Computed values

SG4 gives tetragonal WRhCu<sub>2</sub> (space group P4/mmm, #123) an E<sub>form</sub> of 0.32 eV per atom.

r2SCAN meta-GGA gives tetragonal Pd<sub>2</sub>AgZn<sub>3</sub> (space group P4/mmm, #123) an E<sub>form</sub> of -0.40 eV per atom.